yttrium zirconium oxide (Y2Zr2O7) (C2/m, #12) (at 300 K) was studied in r2SCAN meta-GGA, where its 3rd-order/2nd-order force ratio in percent for thermal displacements with classical statistics equals 15, its four-phonon share of heat-carrying phonon scattering in per cent equals 20 and its wave-like tunneling share of κ_L in percent equals 10. indium aluminum nitride (In2AlN3) (P63mc, #186) was studied in DSH, where its calculated largest gap near E_F equals 1.812 eV and its calculated energy gap between occupied and unoccupied states equals 1.812 eV. Within MACE-MPA-0 (machine-learned potential), cobalt ruthenium nickel silicide (Co3RuNi4Si4) (P-1, #2) (+1% biaxial strain in the (100) plane) is found to have a strain energy per atom of 2.197 meV/atom and an average in-plane stress (σ_xx + σ_yy)/2 (tensile > 0) of 3.106 GPa. silver tantalum selenide (Ag2TaSe4) (P-42m, #111) was studied in r²SCAN+rVV10, where its principal EFG component V_zz at the Ag site equals -4.70 ×10²¹ V/m², its (V_xx − V_yy)/V_zz at the Ag site equals 0.27, its principal EFG component V_zz at the Ta site equals -4.96 ×10²¹ V/m², its (V_xx − V_yy)/V_zz at the Ta site equals 0.00, its abs(C_Q) for Ta equals 380 MHz and its maximum tantalum nuclear quadrupole resonance (NQR) frequency equals 81.4 MHz. Within r²SCAN+rVV10, ordered Sr0.25Ca0.75Cu (P3m1, #156) (remark: metallic, and in good metals electrons carry most of the heat) is found to have a Pugh's ductility index (B/G) of 2.30, a v_l of 3.70 km/s, a transverse wave speed c_T of 1.94 km/s, a mean acoustic wave velocity of 2.17 km/s, a Debye temperature of 215 K and a κ_L,min of 0.47 W/m-K. Within r2SCAN meta-GGA, calcium copper gold germanide (Ca2Cu4AuGe3) (P-4m2, #115) is found to have a Ca 3d projected DOS at the Fermi level (states/eV per Ca atom) of 0.30, a Cu 3d projected DOS at the Fermi level (states/eV per Cu atom) of 0.13, an Au 5d projected DOS at the Fermi level (states/eV per Au atom) of 0.11, a Ge 4s projected DOS at the Fermi level (states/eV per Ge atom) of 0.038 and a Ge 4p projected DOS at the Fermi level (states/eV per Ge atom) of 0.57. Sc6CN2 (C2/m, #12) was studied in r2SCAN meta-GGA, where its electronic density of states at the Fermi level N(E_F) equals 0.54 per eV per atom. manganese palladium platinum arsenide (MnPdPt4As) (P4/mmm, #123) was studied in r2SCAN meta-GGA, where its Mn 3d projected DOS at the Fermi level (states/eV per Mn atom) equals 0.16, its Pd 4d projected DOS at the Fermi level (states/eV per Pd atom) equals 0.22, its Pt 5d projected DOS at the Fermi level (states/eV per Pt atom) equals 0.29, its As 4s projected DOS at the Fermi level (states/eV per As atom) equals 0.041 and its As 4p projected DOS at the Fermi level (states/eV per As atom) equals 0.22. Within r²SCAN+rVV10 with HSE06 band edges, Fe on La's site in LaBi3Se6 (P21/m) is found to have a ZPL energy for electron capture by the 0 charge state of 1.16 eV, a reorganisation energy λ for electron capture by a centre of charge 0 of 0.26 eV, an average phonon energy ⟨ħω⟩ for electron trapping at a defect of charge 0 of 18 meV, a lower bound on the Huang–Rhys factor S for electron capture in charge state 0 of 14.6, a classical barrier for electron capture by multiphonon emission at a center of charge 0 of 0.80 eV and a PL band maximum ħω_max for radiative capture of a CBM electron in charge state 0 of 0.90 eV. SrMg2P2O8 (P-3, #147) was studied in DFT (PBEsol), where its incompressibility equals 80 GPa. the junction between In0.6875Al0.3125Sb and InSb on a (001) InSb substrate was studied in HSE06 + spin-orbit coupling, where its barrier height for electrons going from In0.6875Al0.3125Sb to InSb equals -0.314 eV, its barrier height for holes going from In0.6875Al0.3125Sb to InSb equals -0.0568 eV, its calculated band gap E_g of In0.6875Al0.3125Sb equals 0.448 eV and its calculated band gap E_g of InSb equals 0.0771 eV. Mg(BF4)2 (C2/m, #12) was studied in r²SCAN+rVV10, where its ΔE_hull equals 62 meV/atom, its cohesive energy per atom equals 5.21 eV/atom and its volumetric mass density equals 2.66 g/cm3. Within r2SCAN meta-GGA, CaCu3Ge4O12 (Im-3, #204) is found to have a volumetric mass density of 6.30 g/cm3, an energy relative to competing phases of 45 meV/atom and a cohesive energy per atom of 4.81 eV/atom. Within r2SCAN meta-GGA, the Sc-Cu-In compound ScCu4In (F-43m, #216) is found to have a threshold photon energy ħω_ib for interband absorption of 0.65 eV, a LSPR quality factor −ε′/ε″ (λ = 633 nm) of 0.80, a solar absorptance of an opaque sample of 32 %, a fraction of daylight transmitted by a 10-nm-thick film of 19 % and a mean imaginary part of the interband dielectric function from 800 to 2500 nm of 48. Interstitial H in LaSiP3 (P21/c) (in the growth that favours it most) was studied in r²SCAN with HSE06 band edges, where its ΔH_f (E_F = E_VBM + E_g/2) equals 1.11 eV. potassium lithium antimonide (KLi2Sb) (Pmmn, #59) was studied in DFT (PBEsol), where its v_t (polycrystal) equals 2.081 km/s and its elastic-constant Debye temperature T_D equals 229.2 K. Sc4Mg3Ag3 (P4mm) was studied in r2SCAN meta-GGA, where its volumetric mass density equals 4.56 g/cm3, its energy relative to competing phases equals 9 meV/atom, its cohesive energy per atom equals 3.15 eV/atom and its electronic density of states at the Fermi level N(E_F) equals 0.66 per eV per atom. sodium silver niobium oxide (Na2AgNbO4) (I-42m, #121) was studied in r2SCAN meta-GGA (remark: without LO-TO splitting), where its highest-frequency Γ mode without LO–TO splitting equals 807 1/cm. copper cobalt indium selenide (CuCo4InSe8) (F-43m, #216) (at 300 K) was studied in r2SCAN meta-GGA, where its median phonon MFP for thermal transport equals 88 nm, its median group speed of heat-conducting phonon modes equals 2.4 km/s and its median relaxation time of heat-carrying phonons equals 33 ps. cesium gold indium hydride (Cs2AuInH6) (Cm, #8) was studied in PET-OMat-S (machine-learned potential), where its lowest ω_opt(Γ) (< 0 if imaginary) equals 33.76 1/cm. Within r2SCAN meta-GGA, Ba4MgSi2N6 (Fddd, #70) (at 600 K) is found to have a median phonon MFP for thermal transport of 3.0 nm, a median group speed of heat-conducting phonon modes of 2.7 km/s and a median relaxation time of heat-carrying phonons of 1.2 ps. Within r2SCAN meta-GGA, radium rhodium oxide (RaRh4O8) (R-3m, #166) is found to have a closest Rh–O contact distance of 2.00 angstrom and a closest Ra–O contact distance of 2.80 angstrom. yttrium iridium oxide (YIrO5) (C2/c, #15) was studied in r2SCAN meta-GGA, where its cell volume per atom equals 13.9 Å3/atom. magnesium nickel silicide (Mg3Ni2Si2) (Pbcm, #57) was studied in r2SCAN meta-GGA, where its incompressibility equals 90 GPa.